| crystal | symmetry | theory | result |
|---|---|---|---|
| TiZrSnC | P63mc | DFT-PBEsol | lowest optical phonon at the zone centre (negative if imaginary) 68.78 cm⁻¹; resistivity from phonons at 300 K (in the basal plane) 13.16 μΩ cm; resistivity from phonons at 300 K (along c) 27.39 μΩ cm; electron-phonon coupling constant λ 0.293; electrons' mean free path at 300 K 9.734 nm |
| SnCaK2S4 | P2/m, #10 | DFT-PBEsol | lowest optical phonon at the zone centre (negative if imaginary) 72.48 cm⁻¹ |